[r²SCAN] MoTa4 (I4/m, no. 87): small-sphere absorption in water over the 400–700 nm range = 13 μm²/μm³, small-sphere absorption in water over the 700–1350 nm range = 5.1 μm²/μm³
[r²SCAN] Pt2Mg3Y4 (P2/m, no. 10) (remark: −0.55 eV on another face): atomic hydrogen adsorption energy minus CH3 adsorption energy from the r²SCAN meta-GGA = -0.80 eV